| compound | space group | case | functional | remark | result |
|---|---|---|---|---|---|
| Ruddlesden–Popper Ba3Sn2O7 | - | interstitial hydrogen atom, growth conditions most conducive to defect formation | r2SCAN with HSE06 band edges | - | formation energy in the +1 charge state with the Fermi level at the valence band maximum -1.60 eV; formation energy in the -1 charge state with the Fermi level at the valence band maximum 5.37 eV |
| Mg4Te3S | Pmn21 | interstitial S, in the growth that favours it most | r2SCAN+rVV10 with HSE06 band edges | - | formation energy in the +1 charge state with the Fermi level at the valence band maximum 1.30 eV; formation energy in the 0 charge state with the Fermi level at the valence band maximum 1.96 eV; formation energy in the -1 charge state with the Fermi level at the valence band maximum 4.00 eV; formation energy in the -2 charge state with the Fermi level at the valence band maximum 6.12 eV |
| LiMg2InSe4 | Pmn21 | In on Mg's site, in the growth that favours it most | r2SCAN+rVV10 with HSE06 band edges | - | formation energy in the +1 charge state with the Fermi level at the valence band maximum -1.73 eV; formation energy in the -1 charge state with the Fermi level at the valence band maximum 3.82 eV |
| Hf2N2S | Immm | S vacancy, in the growth that favours it most | r2SCAN with HSE06 band edges | - | formation energy in the +2 charge state with the Fermi level at the valence band maximum -0.50 eV; formation energy in the +1 charge state with the Fermi level at the valence band maximum 0.78 eV; formation energy in the 0 charge state with the Fermi level at the valence band maximum 2.69 eV; formation energy in the -1 charge state with the Fermi level at the valence band maximum 5.47 eV |
| triclinic Ga7AlO12 | P-1, #2 | gallium vacancy, most favourable growth environment for this defect, position 2i, (x, y, z) = (0.09, 0.09, 0.7) | r2SCAN with HSE06 band edges | - | formation energy in the +3 charge state with the Fermi level at the valence band maximum 2.82 eV; formation energy in the +2 charge state with the Fermi level at the valence band maximum 3.40 eV; formation energy in the +1 charge state with the Fermi level at the valence band maximum 4.43 eV; formation energy in the -2 charge state with the Fermi level at the valence band maximum 8.96 eV; formation energy in the -3 charge state with the Fermi level at the valence band maximum 11.27 eV |
| ZnAl2Te4 | I-4 | Nd on Zn's site, in the growth that favours it most | r2SCAN+rVV10 with HSE06 band edges | - | formation energy in the +1 charge state with the Fermi level at the valence band maximum 0.54 eV; formation energy in the 0 charge state with the Fermi level at the valence band maximum 2.30 eV; formation energy in the -1 charge state with the Fermi level at the valence band maximum 4.57 eV; formation energy in the -2 charge state with the Fermi level at the valence band maximum 7.51 eV |
| La3YO6 | Ia-3 | N on O's site, in the growth that favours it most | r2SCAN with HSE06 band edges | - | formation energy in the +3 charge state with the Fermi level at the valence band maximum -2.14 eV; formation energy in the +2 charge state with the Fermi level at the valence band maximum -1.16 eV; formation energy in the 0 charge state with the Fermi level at the valence band maximum 1.85 eV; formation energy in the -1 charge state with the Fermi level at the valence band maximum 4.03 eV |
| hexagonal CaGa2As2 | P63/mmc, #194 | phosphorus atom occupying an arsenic lattice site, growth conditions most conducive to defect formation | r2SCAN with HSE06 band edges | - | formation energy in the 0 charge state with the Fermi level at the valence band maximum 0.04 eV; formation energy in the -1 charge state with the Fermi level at the valence band maximum 0.94 eV; formation energy in the -2 charge state with the Fermi level at the valence band maximum 1.95 eV |
| orthorhombic CdZnO2 | Pna21, #33 | lithium atom occupying a cadmium lattice site, growth conditions most conducive to defect formation | r2SCAN with HSE06 band edges | further charges may be stable | formation energy in the +1 charge state with the Fermi level at the valence band maximum 1.72 eV; formation energy in the -1 charge state with the Fermi level at the valence band maximum 1.95 eV |
| 1T-SnSe2 | P-3m1 | interstitial Se, in the growth that favours it most | r2SCAN+rVV10 with HSE06 band edges | - | formation energy in the +2 charge state with the Fermi level at the valence band maximum -0.22 eV; formation energy in the +1 charge state with the Fermi level at the valence band maximum 0.59 eV; formation energy in the 0 charge state with the Fermi level at the valence band maximum 1.06 eV |
| monoclinic La(CN2)Cl | P21/m, #11 | magnesium atom occupying a lanthanum lattice site, at the chemical potentials of the host's decomposition phases | r2SCAN with HSE06 band edges | further charges may be stable | formation energy in the 0 charge state with the Fermi level at the valence band maximum 3.70 eV; formation energy in the -1 charge state with the Fermi level at the valence band maximum 4.68 eV |
| Ruddlesden-Popper Ba2ZrO4 | - | oxygen interstitial, growth conditions most conducive to defect formation | r2SCAN with HSE06 band edges | further charges may be stable | formation energy in the 0 charge state with the Fermi level at the valence band maximum 1.34 eV; formation energy in the -1 charge state with the Fermi level at the valence band maximum 4.10 eV; formation energy in the -2 charge state with the Fermi level at the valence band maximum 6.27 eV |